formula  symmetry  case  functional  remark  result
orthorhombic Cl3CsCu2  No. 63  mobile holes (h⁺)  r2SCAN+SOC  The holes are so heavy that they may hop rather than move in bands, which the calculation assumes  maximum power factor divided by relaxation time at 300 K 2.8 ×10¹⁰ W/(m K² s); maximum power factor divided by relaxation time at 600 K 4.3 ×10¹⁰ W/(m K² s); maximum power factor divided by relaxation time at 900 K 4.9 ×10¹⁰ W/(m K² s)
MgCdSn2As4  I-4  electrons  HSE06+SOC  -  maximum S²σ/τ at 900 K for abs(S) ≥ 100 μV/K 4.8 ×10¹⁰ W/(m K² s)
tetragonal LiRbS  No. 129  mobile holes (h⁺)  r2SCAN+SOC  -  maximum power factor divided by relaxation time at 300 K 15 ×10¹⁰ W/(m K² s); maximum power factor divided by relaxation time at 600 K 36 ×10¹⁰ W/(m K² s); maximum power factor divided by relaxation time at 900 K 50 ×10¹⁰ W/(m K² s)
orthorhombic Ag2GeS4Sr  No. 23  mobile holes (h⁺)  HSE06+SOC  -  maximum power factor divided by relaxation time at 300 K 3.0 ×10¹⁰ W/(m K² s); maximum power factor divided by relaxation time at 600 K 8.1 ×10¹⁰ W/(m K² s); maximum power factor divided by relaxation time at 900 K 14 ×10¹⁰ W/(m K² s)
monoclinic Ba3In2O16P4  No. 14  electron carriers  HSE06+SOC  -  maximum power factor divided by relaxation time at 300 K 2.9 ×10¹⁰ W/(m K² s); maximum power factor divided by relaxation time at 600 K 8.0 ×10¹⁰ W/(m K² s); maximum power factor divided by relaxation time at 900 K 15 ×10¹⁰ W/(m K² s)
YWB4  Pbam  holes  HSE06+SOC  -  maximum power factor divided by relaxation time at 300 K 13 ×10¹⁰ W/(m K² s); maximum power factor divided by relaxation time at 600 K 26 ×10¹⁰ W/(m K² s); maximum power factor divided by relaxation time at 900 K 39 ×10¹⁰ W/(m K² s)
hexagonal AgGeLa3S7  No. 173  mobile holes (h⁺)  HSE06+SOC  -  maximum power factor divided by relaxation time at 300 K 7.2 ×10¹⁰ W/(m K² s); maximum power factor divided by relaxation time at 600 K 13 ×10¹⁰ W/(m K² s); maximum power factor divided by relaxation time at 900 K 15 ×10¹⁰ W/(m K² s)
rhombohedral AsBi3O7  No. 160  electron carriers  HSE06+SOC  -  maximum power factor divided by relaxation time at 300 K 17 ×10¹⁰ W/(m K² s); maximum power factor divided by relaxation time at 600 K 30 ×10¹⁰ W/(m K² s); maximum power factor divided by relaxation time at 900 K 37 ×10¹⁰ W/(m K² s)
monoclinic AlBa2Te4  No. 11  mobile holes (h⁺)  r2SCAN+SOC  The undoped crystal's own electrons and holes change the coefficient by 10 μV/K or more up to 10²⁰ per cm³ at 300 K, up to 10²¹ at 600 K and up to 10²¹ at 900 K, and the second set's often at heavier doping and lower temperature too. Those values, of which some even have their sign reversed, hang on the overlap, and on giving electrons and holes the same relaxation time. r2SCAN can close a real gap. HSE06 gives these bands no gap  maximum power factor divided by relaxation time at 300 K 2.7 ×10¹⁰ W/(m K² s)
rhombohedral calcium hafnate (CaHfO3)  No. 167  electron carriers  HSE06+SOC  -  maximum power factor divided by relaxation time at 300 K 5.4 ×10¹⁰ W/(m K² s); maximum power factor divided by relaxation time at 600 K 21 ×10¹⁰ W/(m K² s); maximum power factor divided by relaxation time at 900 K 44 ×10¹⁰ W/(m K² s)
HgAu2F8  P4/mcc  holes  HSE06+SOC  -  maximum power factor divided by relaxation time at 300 K 11 ×10¹⁰ W/(m K² s); maximum power factor divided by relaxation time at 600 K 18 ×10¹⁰ W/(m K² s); maximum power factor divided by relaxation time at 900 K 19 ×10¹⁰ W/(m K² s)
CrO3  Ama2  holes  r2SCAN+SOC  -  maximum power factor divided by relaxation time at 300 K 24 ×10¹⁰ W/(m K² s); maximum power factor divided by relaxation time at 600 K 41 ×10¹⁰ W/(m K² s); maximum power factor divided by relaxation time at 900 K 50 ×10¹⁰ W/(m K² s)
monoclinic CaP2  No. 14  mobile holes (h⁺)  HSE06+SOC  -  maximum power factor divided by relaxation time at 300 K 4.2 ×10¹⁰ W/(m K² s); maximum power factor divided by relaxation time at 600 K 11 ×10¹⁰ W/(m K² s); maximum power factor divided by relaxation time at 900 K 18 ×10¹⁰ W/(m K² s)
monoclinic MgTe4Y2  No. 12  mobile holes (h⁺)  HSE06+SOC  -  maximum power factor divided by relaxation time at 300 K 5.5 ×10¹⁰ W/(m K² s); maximum power factor divided by relaxation time at 600 K 18 ×10¹⁰ W/(m K² s); maximum power factor divided by relaxation time at 900 K 31 ×10¹⁰ W/(m K² s)
hexagonal BaO9Si4  No. 188  electron carriers  HSE06+SOC  -  maximum power factor divided by relaxation time at 300 K 3.4 ×10¹⁰ W/(m K² s); maximum power factor divided by relaxation time at 600 K 9.9 ×10¹⁰ W/(m K² s); maximum power factor divided by relaxation time at 900 K 20 ×10¹⁰ W/(m K² s)
monoclinic H5O8P2Tl  No. 15  electron carriers  r2SCAN+SOC  -  maximum power factor divided by relaxation time at 300 K 6.5 ×10¹⁰ W/(m K² s); maximum power factor divided by relaxation time at 600 K 7.6 ×10¹⁰ W/(m K² s); maximum power factor divided by relaxation time at 900 K 6.6 ×10¹⁰ W/(m K² s)